Calculated properties

| Crystal | Symmetry | System | Functional | Remark | Result |
|---|---|---|---|---|---|
| Cd4OS3 | Pmn21, #31 | O interstitial (O_{i}) | r2SCAN with HSE06 band edges | - | transition level above valence band (+1/0) 0.86 eV; transition level below conduction band (+1/0) 0.90 eV |
| ZrCl | P-3m1, #164 | atomically thin sheet, 2 ML | rVV10 | - | cleavage energy 0.35 J/m² |
| pyrite-type RhTe2 | - | - | r2SCAN | - | permittivity at 633 nm (ε1) 16; permittivity at 633 nm (ε2) 18 |
| Ti3AlC(100) deposited on AlSb(110) | - | - | r2SCAN+rVV10 with HSE06 band edges | this method failed a lab check: a barrier's change between two metals on one substrate | electron barrier 0.60 eV; hole barrier 0.96 eV |
| LiPdGaF6 | P-31c, #163 | temp. 600 K | r2SCAN | - | lattice thermal conductivity 2.9 W/(m K); isotopically pure lattice thermal conductivity 2.9 W/(m K); lattice thermal conductivity in 100 nm grains 2.4 W/(m K); lattice thermal diffusivity 0.83 mm²/s; isochoric heat capacity 3.47 MJ/(m³ K); heat capacity weighted anharmonic linewidth percent of frequency 7.6 |
| CuTi2Se4 | C2/m, #12 | - | r2SCAN | - | field gradient Vzz (Cu) 0.88 ×10²¹ V/m²; field gradient's asymmetry (Cu) 0.03; quadrupole coupling size (Cu) 4.68 MHz; highest NQR line (Cu) 2.34 MHz; field gradient Vzz (Ti) -1.77 ×10²¹ V/m²; field gradient's asymmetry (Ti) 0.03 |
| CaPt3B | P4mm, #99 | substitutional O impurity at the B site (OB), 1-in-8 replacement | HSE06 | doubtful | substitution energy 1.17 eV |
| FrRbTeF6 | P3, #143 | - | r2SCAN | - | field gradient Vzz (Fr) 17.0 ×10²¹ V/m²; field gradient's asymmetry (Fr) 0.00; field gradient Vzz (Rb) -6.88 ×10²¹ V/m²; field gradient's asymmetry (Rb) 0.00; quadrupole coupling size (Rb) 22.2 MHz; highest NQR line (Rb) 11.1 MHz |
| Sr3Rh2Sb2 | Pbcm, #57 | - | r2SCAN, harmonic | - | top of the phonon spectrum by r2SCAN 196 cm⁻¹; lowest phonon among the waves that double the cell (negative if imaginary) by r2SCAN 27 cm⁻¹; ratio of the lowest phonon gap's upper edge to its lower (1 if there is no gap) by r2SCAN 1; root-mean-square displacement of Sb along one axis at 0 K by r2SCAN 0.0374 Å; mean frequency of Sb's vibrations by r2SCAN 119 cm⁻¹; mean force constant of Sb by r2SCAN 116 N/m |
| B20 RuGe | P213 | -3% uniaxial strain along [001], other dimensions held | PBEsol | - | energy relative to the unstrained cell 12.11 meV/atom; uniaxial stress, positive in tension -9.734 GPa |
| BeCd3S2Se2 | R3m, #160 | biaxially strained by -0.5% in the (10-10) plane | LDA | - | calculated smallest direct gap 0.660 eV |
| Mn3In4Cl10 | I4/mmm, #139 | - | r2SCAN+U+rVV10 shifted to the HSE06 gap | - | onset of direct absorption at 1 per μm 4.03 eV; calculated onset above band gap 0.02 eV; onset of direct absorption at 10 per μm 4.42 eV; direct absorption at 589 nm 0.00 per μm; efficiency of an ideal solar cell 0.5 μm thick by direct absorption 0.0 % |
| RbBaScSi3O9 | P21/c, #14 | substitutional P impurity at the Si site (PSi), crystallographic site 4e, x/a = 0.37, y/b = 0.74, z/c = 0.06 | r2SCAN with HSE06 band edges | - | transition level above valence band (+1/-1) 5.22 eV; transition level below conduction band (+1/-1) 1.28 eV |
| La2AlInO6 | R-3, #148 | - | CAM-B3LYP | without LO-TO splitting | highest zone-center phonon frequency 717 cm⁻¹ |
| YTi3 | Cmcm | on the lattice of ScTi3 | PBEsol | - | density of states within about 0.2 eV of the Fermi level 0.927 states/eV per atom |
| Ca2InGa2GeSi2O12F | P21/m, #11 | - | G0W0 with spin-orbit coupling | - | calculated band gap 6.27 eV |
| Ca2RuSnN | P4/mmm, #123 | - | r2SCAN | - | states at Fermi level with spin-orbit coupling 0.45 per eV per atom |
| HfZrSbAs | P-3m1, #164 | neutral Sb interstitial (Sb_{i}), 32 atoms per supercell | r2SCAN | - | largest shift of a host atom 3.202 Å |
| Hf6Ge | I4/mcm, #140 | - | the learned potential PET-MAD, at its own relaxed structure and not DFT's | - | volume in a learned potential, at its own relaxed structure 21.32 Å³ per atom; formation energy in a learned potential, at its own relaxed structures -0.215 eV per atom; energy above rivals in a learned potential, at its own relaxed structures 92 meV per atom |
| C in place of Si at the interface of C54-TiSi2(311) on Si(111) | - | 1.3×10¹⁴ per cm² | r2SCAN | another sort of site lies lower; the contact is strongly strained; a lone dopant may differ; an idealized interface; this method failed its lab check | energy relative to the main interface site (in place of Si, in the interior of Si) 0.80 eV; energy relative to the main interface site (in place of Si, in the sixth atomic layer of Si) 0.73 eV; energy relative to the main interface site (in place of Si, in the third atomic layer of Si) 0.29 eV; energy relative to the main interface site (in place of Si, in the second atomic layer of Si) 0.00 eV; energy relative to the main interface site (in place of Si, in the first atomic layer of Si) 0.17 eV; energy relative to the main interface site (in place of Si, in the interior of C54-TiSi2) 2.02 eV |
| film of NbPt2 on ZnS(001) | - | - | r2SCAN | - | interface energy 1.34 J/m² |
| Sc3ZnC2 | P63/mmc | - | r2SCAN | - | log moment slope with log volume 5.63; hydrostatic bulk modulus 74.1 GPa |
| LiCo2Si | Fm-3m, #225 | - | r2SCAN | - | shear modulus 136 GPa; Young's modulus 330 GPa |
| GeSe2 | Fdd2 | at 300 K | r2SCAN+rVV10 | - | lattice thermal conductivity 0.48 W/(m K); isotopically pure lattice thermal conductivity 0.49 W/(m K); lattice thermal conductivity in 100 nm grains 0.43 W/(m K); lattice thermal diffusivity 0.36 mm²/s; isochoric heat capacity 1.33 MJ/(m³ K); heat capacity weighted anharmonic linewidth percent of frequency 4.0 |